Calculated properties

HSE06 run on BiMg8RhSn14O40 (space group Pm) finished: net moment = 0.00 μB per formula unit
r2SCAN run on Ba3Al2Si2 (space group Immm, no. 71) finished: total magnetic moment per formula unit = 0.00 μB
r2SCANh run on kesterite Ag2ZnGeS4 (space group I-4) finished: total magnetic moment per formula unit = 0.00 μB
rVV10 run on TiMoReS6 (space group P3m1, no. 156) (remark: another spin order may be lower) finished: total magnetic moment = 0.51 μB/formula unit
r2SCAN run on Mn5NbO12 (space group C2/m, no. 12) (remark: the magnetic order is undecided) finished: net magnetic moment = 0.00 μB/formula unit
PBEsol run on Mg3Au (space group P63/mmc, no. 194) finished: magnetic moment = 0.00 μB/formula unit
PBE run on Ti3Ir (space group Pm-3m, no. 221) finished: total spin moment = 0.00 μB/formula unit
r2SCAN run on LuGaAl (space group P-6m2) finished: magnetic moment = 0.00 μB/formula unit